Simulation summary

Hg$_5$Zn$_2$Te$_7$ in F222, #22, In substituting for Hg (InHg) (site 1 of 3), 1 in 10 / r²SCAN (remark: doubtful) / energy of substitution -0.02 eV